Computed values

FeMnTi2 (110) surface (space group P4/mmm), 4.1 Å thin film | DFT (PBEsol) | net magnetization: 0.50 μ_B/atom
Fe2Ca3B4C4P2 (space group Ccce) | DFT (r2SCAN) | net magnetization: 0.00 μ_B/atom
Ni2CoFe (space group P4/mmm), (001)-plane biaxial strain: -1% | hybrid DFT (HSE06) | net magnetization: 1.60 μ_B/atom
betaII-MnLi2SiO4 | r2SCAN+U | net magnetization: 0.00 μ_B/atom
Ni4PtCu (space group Cmmm) | DFT (r2SCAN) | net magnetization: 0.53 μ_B/atom
CrIn2SbO8 (space group Cmmm) | r2SCAN+U | net magnetization: 0.00 μ_B/atom
CoRh (10-10) surface (space group P-3m1), 9.0 Å thin film | DFT (LDA) | net magnetization: 0.85 μ_B/atom
LaIr2Zn2 (space group P4/mmm) | DFT (r2SCAN) | net magnetization: 0.00 μ_B/atom
Zn3Cu2Ti (space group P4/mmm) | DFT (r2SCAN) | net magnetization: 0.00 μ_B/atom
Y2Sr3P4 (space group C2/m) | DFT (r2SCAN) | net magnetization: 0.00 μ_B/atom
EuAuP (space group P63/mmc) | DFT (r2SCAN) | net magnetization: 2.34 μ_B/atom
NpBi3Tl3S8 (space group R-3m) | r2SCAN+rVV10 | net magnetization: 0.00 μ_B/atom
La2SiN3 (space group C2/m) | DFT (r2SCAN) | net magnetization: 0.00 μ_B/atom
Co6TaHf2Sc3 (space group Cmmm), fixed Sc3Hf2TaIr6 cell | r2SCAN+rVV10 | net magnetization: 0.37 μ_B/atom
O3-NaTiS2 (space group R-3m) | DFT (r2SCAN) | net magnetization: 0.00 μ_B/atom
Al2B (space group R-3m) | DFT (r2SCAN) | net magnetization: 0.00 μ_B/atom